[hybrid DFT (HSE06)] Rb2Pt3USe6 (Fmmm, no. 69): theoretical band gap = 1.76 eV